DFT results

With r2SCAN+rVV10 shifted to the HSE06 gap, we obtain for C3HClS3 (space group P21/c) a n (λ = 589 nm, E at 21° to a) of 1.87, an index of refraction along b at a wavelength of 589 nm of 2.41 and a refractive index at 27° from [001] at a wavelength of 589 nm of 2.47.

Calculations on orthorhombic Cu<sub>6</sub>GaGe (space group Pmm2, No. 25) with r2SCAN yield an elastic stiffness constant C<sub>44</sub> of 50.5 GPa, an elastic stiffness constant C<sub>55</sub> of 52.8 GPa and an elastic stiffness constant C<sub>66</sub> of 56.0 GPa.

With r2SCAN, we obtain for Sr2LaFe3O9 (space group P-3m1) a volume per atom of 11.4 Å3/atom.

With r2SCAN, we obtain for BaMg4In8 (space group C2/m) a lattice parameter a of 12.07 Å, a lattice parameter b of 10.34 Å and a cell parameter along the c axis of 6.244 Å.